Task: estimate the HSE06 hybrid DFT result for TaBaO3 in Pm-3m.
Answer: density of states within about 0.4 eV of the Fermi level 0.200 states/eV per atom

Q: What does r2SCAN+rVV10 give for ordered Cd0.25Hg0.75S in Pm-3m?
A: The density of states within about 0.4 eV of the Fermi level is 0.296 states/eV per atom.

Q: What does optB88-vdW give for LuGe in Cmcm?
A: The density of states within about 0.4 eV of the Fermi level is 0.465 states/eV per atom.

Task: estimate the rev-vdW-DF2 result for Pt4SnS3Se7 in P3m1 (biaxially strained by -1.5% in the (0001) plane).
Answer: density of states within about 0.4 eV of the Fermi level 0.221 states/eV per atom, energy relative to the unstrained cell 4.811 meV/atom and mean in-plane stress, positive in tension -2.491 GPa

Task: estimate the optB88-vdW result for CuWS4 in P2/c (at 4 GPa).
Answer: density of states within about 0.4 eV of the Fermi level 0.485 states/eV per atom

Task: estimate the SCAN result for PtPdSi in P4/nmm (1/1 SL).
Answer: density of states within about 0.4 eV of the Fermi level 0.298 states/eV per atom

Q: What does DFT (PBEsol) give for CuAgPdSe4 in Imma?
A: The density of states within about 0.4 eV of the Fermi level is 0.610 states/eV per atom.

Task: estimate the DFT (PBEsol) result for AlPt2 in Pnma (biaxially strained by +1.5% in the (100) plane).
Answer: density of states within about 0.4 eV of the Fermi level 0.378 states/eV per atom, energy relative to the unstrained cell 7.076 meV/atom and mean in-plane stress, positive in tension 5.205 GPa

Task: estimate the N12-SX result for NiLaN in P4_2/mmc.
Answer: density of states within about 0.4 eV of the Fermi level 0.185 states/eV per atom

Task: estimate the DFT (PBEsol) result for Sn5Se6 in C2/m.
Answer: density of states within about 0.4 eV of the Fermi level 0.411 states/eV per atom

Task: estimate the r2SCAN meta-GGA result for Ga3ZnHf3 in C2/m.
Answer: density of states within about 0.4 eV of the Fermi level 0.450 states/eV per atom

Q: What does rMS-RPBEl give for Pt_Bi^{×} in Bi2PtSr6 in P-62m (27-atom supercell)?
A: The density of states within about 0.4 eV of the Fermi level is 0.594 states/eV per atom.

Task: estimate the r2SCAN meta-GGA result for IrMgP in Pnma.
Answer: density of states within about 0.4 eV of the Fermi level 0.297 states/eV per atom

Task: estimate the N12 result for Cd3ScLuLa in I4/mmm (in the unit cell of LaLuScAg3).
Answer: density of states within about 0.4 eV of the Fermi level 0.957 states/eV per atom

Task: estimate the BEEF-vdW result for Na_Sr in Ga4Ir2RuSr in R-3m (substitution level 1/4).
Answer: density of states within about 0.4 eV of the Fermi level 0.416 states/eV per atom

Q: What does HSE06 hybrid DFT give for Ta_V in A15 PtV3 in Pm-3n (substitution level 1/24)?
A: The density of states within about 0.4 eV of the Fermi level is 0.776 states/eV per atom.

Task: estimate the DFT-LDA result for a neutral Hf vacancy (5-fold site) in Hf2BN in Cmcm (32-atom cell).
Answer: density of states within about 0.4 eV of the Fermi level 0.262 states/eV per atom

Q: What does DFT (PBEsol) give for CoZrSi in Pnma (biaxially strained by +3% in the (100) plane)?
A: The density of states within about 0.4 eV of the Fermi level is 0.758 states/eV per atom, the energy relative to the unstrained cell is 27.72 meV/atom and the mean in-plane stress, positive in tension is 9.776 GPa.

Q: What does v2-sregTM give for vanadium replacing niobium (4-fold site) in W2Nb2S5Te3 in Pm (substitution level 1/4)?
A: The density of states within about 0.4 eV of the Fermi level is 0.354 states/eV per atom, the spin polarisation near the Fermi level is -11.63 %, the net spin moment of the cell is 2.152 μB and the largest spin moment on one atom is 1.358 μB.

Q: What does DFT-LDA give for PdMn3Nb2 in P6_3/mmc?
A: The density of states within about 0.4 eV of the Fermi level is 1.011 states/eV per atom.

Task: estimate the DFT (PBEsol) result for S substituting for N in Sr6AuN in C2/m (1 in 4).
Answer: density of states within about 0.4 eV of the Fermi level 0.803 states/eV per atom

Q: What does DFT-LDA give for RhPdBaGe2 in F222 (under an applied pressure of 1 GPa)?
A: The density of states within about 0.4 eV of the Fermi level is 0.582 states/eV per atom.

Task: estimate the r2SCAN+SOC result for Ga5PtRh4 in P4/mmm.
Answer: density of states within about 0.4 eV of the Fermi level 0.323 states/eV per atom

Q: What does HSE06 hybrid DFT give for Ni_Fe^{×} (next to 4 Fe, 4 Ni and 4 Pd) in Ni3PdPtFe3 in P4mm (32-atom supercell)?
A: The density of states within about 0.4 eV of the Fermi level is 0.373 states/eV per atom, the spin polarisation near the Fermi level is -55.08 %, the net spin moment of the cell is 48.71 μB and the largest spin moment on one atom is 3.498 μB.